Computed values

orthorhombic ZnSr2SbP (Cmc21) by r2SCAN+rVV10 -> rms displacement at 298 K (Sb, a) 0.090 Å, rms displacement at 298 K (Sb, b) 0.099 Å, rms displacement at 298 K (Sb, c) 0.102 Å, rms displacement at 298 K (P, a) 0.088 Å, rms displacement at 298 K (P, b) 0.104 Å, rms displacement at 298 K (P, c) 0.096 Å
orthorhombic La3Sr3Si4 (Amm2) by DFT-r2SCAN -> electrons outside the atoms per formula unit 0.29
In4GeS4 (Pa-3), at 300 K by DFT-r2SCAN -> median free path (heat carriers) 260 nm, median speed (heat carriers) 2.0 km/s, median lifetime (heat carriers) 96 ps
monoclinic SrGa4O7(001) covered by body-centered cubic Nb(110) by r2SCAN+rVV10 with HSE06 band edges (remark: this method failed a lab check: a barrier's change between two metals on one substrate) -> electron barrier 0.288 eV, hole barrier 4.09 eV
rhombohedral GaCrB2O6(10-14) surface (R-3), 2 O termination above GaCrB2O2 by r2SCAN+U -> theoretical gap at face 2.39 eV
monoclinic Fe2SrTlCl8 (C2/m) by r2SCAN+U+rVV10 -> band centre from the Fermi level (filled shells, Cl 3p) -3.04 eV
orthorhombic InLi2 (Cmcm) by DFT-r2SCAN -> nearest neighbours (Li–In) 2.82 Å, nearest neighbours (Li–Li) 2.82 Å
Cs2BaZnBi2 (Pmc21) by r2SCAN+rVV10 -> nearest neighbours (Zn–Bi) 2.73 Å, nearest neighbours (Ba–Bi) 3.58 Å, nearest neighbours (Cs–Bi) 3.69 Å
monoclinic Sn8S7C8N8SeF8 (Cm) by HSE06+D3 -> theoretical band gap with spin-orbit coupling 3.49 eV, density 3.45 g/cm³, energy above competing phases 300 meV/atom
VW2Ir9 (P4/mmm) by DFT-r2SCAN -> resistivity times mean free path along worst axis 12.6 ×10⁻¹⁶ Ω m², spin polarisation of current -2 %
trigonal PtNaRbH6 (P312) by DFT-HSE06 -> theoretical least direct gap 5.42 eV, theoretical band gap with spin-orbit coupling 4.82 eV, theoretical least direct gap with spin-orbit coupling 5.36 eV
monoclinic SnMnCu2TeSe3 (Cm) by r2SCAN+rVV10 -> bulk modulus 60 GPa